DFT results

1. ordered Hg₀.₂₅Cd₀.₇₅Cl₂ (R3̄m, no. 166), Hᵢ: r2SCAN+rVV10 with HSE06 band edges (remark: further charges may be stable) (+/-) thermodynamic transition level above the valence band edge 2.69 eV, (+/-) thermodynamic transition level below the conduction band edge 1.08 eV
2. V₂SrO₆ (C2/m, no. 12), Va_O, 4i position, fractional coordinates 0.02, 0, 0.68: r2SCAN with HSE06 band edges (remark: further charges may be stable; The perfect crystal gains by a distortion that a defect or a carrier set off in another calculation, so it is probably unstable at 0 K, and these numbers are for the undistorted form) (2+/+) thermodynamic transition level above the valence band edge 2.17 eV, (2+/+) thermodynamic transition level below the conduction band edge 1.83 eV
3. monoclinic NbAlO₄ (C2/m, no. 12), N_O, 4i position, fractional coordinates 0.36, 0, 0.3: HSE (+/0) thermodynamic transition level above the valence band edge 1.07 eV, (+/0) thermodynamic transition level below the conduction band edge 4.04 eV, (0/-) thermodynamic transition level above the valence band edge 2.22 eV, (0/-) thermodynamic transition level below the conduction band edge 2.90 eV
4. Mo₃Bi₁₀O₂₄ (C2, no. 5), Sn_Bi, 4c lattice site at (0.24, 0.48, 0.81) in reduced coordinates: HSE (+/-) thermodynamic transition level above the valence band edge 2.12 eV, (+/-) thermodynamic transition level below the conduction band edge 1.70 eV
5. non-crystalline Ti₃₃.₃₃O₆₆.₆₇, Si_Ti, site-averaged: r²SCAN (remark: the same calculation in HSE06 failed its lab check; a learned potential made the glass) (+/0) thermodynamic transition level above the valence band edge 0.28 eV, (0/-) thermodynamic transition level above the valence band edge 2.90 eV, (-/2-) thermodynamic transition level above the valence band edge 3.04 eV
6. Hf₂MgO₅ (Cmcm, no. 63), v_Hf: r2SCAN with HSE06 band edges (2+/+) thermodynamic transition level above the valence band edge 0.88 eV, (2+/+) thermodynamic transition level below the conduction band edge 5.58 eV, (+/0) thermodynamic transition level above the valence band edge 1.29 eV, (+/0) thermodynamic transition level below the conduction band edge 5.17 eV, (0/-) thermodynamic transition level above the valence band edge 1.54 eV, (0/-) thermodynamic transition level below the conduction band edge 4.91 eV
7. wurtzite BeSe (P6₃mc, no. 186), Cu_Be: r2SCAN with HSE06 band edges (remark: further charges may be stable) (0/-) thermodynamic transition level above the valence band edge 1.34 eV, (0/-) thermodynamic transition level below the conduction band edge 2.78 eV
8. SnMgCu₂Te₄ (I4̄2m, no. 121), Sn_Mg: r2SCAN+rVV10 with HSE06 band edges (remark: further charges may be stable) (2+/+) thermodynamic transition level above the valence band edge 0.28 eV, (2+/+) thermodynamic transition level below the conduction band edge 0.65 eV, (+/0) thermodynamic transition level above the valence band edge 0.56 eV, (+/0) thermodynamic transition level below the conduction band edge 0.38 eV
9. Zn2P2S6 (C2/m), interstitial H: HSE (+/-) thermodynamic transition level above the valence band edge 1.72 eV, (+/-) thermodynamic transition level below the conduction band edge 1.46 eV
10. m-ZrO₂, (Hᵢ + Y_Zr) complex: PBE0 (+/0) thermodynamic transition level above the valence band edge 0.72 eV, (0/2-) thermodynamic transition level above the valence band edge 4.61 eV
11. ordered In₀.₅Al₀.₅N (I4̄2d, no. 122), Sn_In: HSE (+/0) thermodynamic transition level above the valence band edge 2.51 eV, (+/0) thermodynamic transition level below the conduction band edge 0.03 eV
12. InAsS₃ (Cmc2₁, no. 36), Sn_In: HSE (+/-) thermodynamic transition level above the valence band edge 0.96 eV, (+/-) thermodynamic transition level below the conduction band edge 0.53 eV
13. Bi₂OS₂ (P4/nmm, no. 129), S_O: r2SCAN+rVV10 with HSE06 band edges (remark: further charges may be stable) (4+/0) thermodynamic transition level above the valence band edge 0.61 eV, (4+/0) thermodynamic transition level below the conduction band edge 0.67 eV
14. Nb₂Cs₅S₄Cl₉ (Immm, no. 71), v_Cs, Wyck. 2a, frac. coords. 0 0 0: r2SCAN+rVV10 with HSE06 band edges (remark: further charges may be stable) (0/-) thermodynamic transition level above the valence band edge 0.96 eV, (0/-) thermodynamic transition level below the conduction band edge 1.73 eV
15. α-GeTe (R3m), Re on Ge's site: r2SCAN+rVV10 with HSE06 band edges (2+/+) thermodynamic transition level above the valence band edge 0.21 eV, (2+/+) thermodynamic transition level below the conduction band edge 0.51 eV, (+/0) thermodynamic transition level above the valence band edge 0.29 eV, (+/0) thermodynamic transition level below the conduction band edge 0.44 eV, (0/-) thermodynamic transition level above the valence band edge 0.47 eV, (0/-) thermodynamic transition level below the conduction band edge 0.26 eV
16. HfZrO4 (Pc), Ta on Hf's site next to a vacancy of Zr, an ordered alloy: HSE (remark: Ta_Hf–v_Zr(+1) can rearrange into a lower defect; the host may rearrange around Ta_Hf–v_Zr(+1); the host may rearrange around Ta_Hf–v_Zr(0); Ta_Hf–v_Zr can rearrange into a lower defect) (+/0) thermodynamic transition level above the valence band edge 1.33 eV, (+/0) thermodynamic transition level below the conduction band edge 4.26 eV
17. wurtzite BeO, (v_O + v_Be) complex: PBE0 (2+/+) thermodynamic transition level above the valence band edge 1.04 eV, (+/0) thermodynamic transition level above the valence band edge 1.71 eV, (0/-) thermodynamic transition level above the valence band edge 5.90 eV, (-/2-) thermodynamic transition level above the valence band edge 6.25 eV
18. kesterite ZnCu₂GeS₄, Ge_Zn: HSE (remark: further charges may be stable) (2+/+) thermodynamic transition level above the valence band edge 0.69 eV, (2+/+) thermodynamic transition level below the conduction band edge 1.22 eV, (+/0) thermodynamic transition level above the valence band edge 0.79 eV, (+/0) thermodynamic transition level below the conduction band edge 1.11 eV
19. ordered MgBr₀.₅Cl₁.₅ (R3̄m, no. 166), Sc_Mg, Wyckoff position 9e at (0.5, 0, 0): r2SCAN+rVV10 with HSE06 band edges (+/0) thermodynamic transition level above the valence band edge 4.28 eV, (+/0) thermodynamic transition level below the conduction band edge 2.24 eV
20. Sn₃In₄O₁₂ (P1, no. 1), Hᵢ: DD-RSH-CAM (+/0) thermodynamic transition level above the valence band edge 3.76 eV, (+/0) thermodynamic transition level below the conduction band edge 0.00 eV
21. Zr3Sn2Se8 (C2/m), Nb on Zr's site, site 4h at 0 0.26 0.5: r2SCAN+rVV10 with HSE06 band edges (+/0) thermodynamic transition level above the valence band edge 0.47 eV, (+/0) thermodynamic transition level below the conduction band edge 0.43 eV, (0/-) thermodynamic transition level above the valence band edge 0.71 eV, (0/-) thermodynamic transition level below the conduction band edge 0.19 eV
22. rhombohedral Al4C3 (R-3m), interstitial C: r2SCAN with HSE06 band edges (0/-) thermodynamic transition level above the valence band edge 1.43 eV, (0/-) thermodynamic transition level below the conduction band edge 0.73 eV, (-/2-) thermodynamic transition level above the valence band edge 1.59 eV, (-/2-) thermodynamic transition level below the conduction band edge 0.57 eV
23. MoW₂Se₆ (P6̄m2, no. 187), F_Se, on the 2g position, fractional coordinates 0, 0, 0.08: HSE (+/0) thermodynamic transition level above the valence band edge 0.54 eV, (+/0) thermodynamic transition level below the conduction band edge 0.99 eV, (0/-) thermodynamic transition level above the valence band edge 1.53 eV, (0/-) thermodynamic transition level below the conduction band edge 0.01 eV
24. BiI3 (P-31m), interstitial Bi: HSE (remark: further charges may be stable) (3+/+) thermodynamic transition level above the valence band edge 1.71 eV, (3+/+) thermodynamic transition level below the conduction band edge 1.17 eV, (+/-) thermodynamic transition level above the valence band edge 1.75 eV, (+/-) thermodynamic transition level below the conduction band edge 1.13 eV